Crystal & Symmetry & System & Theory & Remark & Result \\
\hline
K2NiRh2Se6 & C2/m & - & DFT-r2SCAN & - & energy above hull 15 meV/atom; cohesive energy 3.68 eV/atom; density 5.10 g/cm³ \\
a-Si–Ge–O (31.7 at.% Si, 1.7 at.% Ge and 66.7 at.% O) & - & - & r²SCAN+rVV10 & a learned potential made the glass; the cells have voids; this method failed its lab check; its conductivities tend to be low & Allen-Feldman thermal conductivity at 300 K 0.910 W/(m K); thermal diffusivity at 300 K 0.572 mm²/s \\
SrPtSb & I41md & - & r²SCAN+rVV10 & - & reflectance (450 nm) 38 %; reflectance (550 nm) 43 %; reflectance (633 nm) 41 %; reflectance (650 nm) 41 % \\
Al6GaBN8 & F-43m & - & PBE0 & - & calculated smallest direct gap 5.212 eV \\
SnCsH & P21/m & - & DFT-PBEsol & - & energy of formation -0.25 eV/atom \\
Sn5Au & Cmmm & - & DFT-r2SCAN & - & states at Fermi level with spin-orbit coupling 0.47 per eV per atom \\
Mg2SrH6 & P-31m & -2.25% biaxial strain parallel to (11-20), zero out-of-plane strain & DFT-PBEsol & - & lowest optical phonon at the zone centre (negative if imaginary) -81.49 cm⁻¹ \\
Ca2PdP & P21/m & - & DFT-r2SCAN & - & reflectance (450 nm) 40 %; reflectance (550 nm) 44 %; reflectance (633 nm) 41 %; reflectance (650 nm) 40 % \\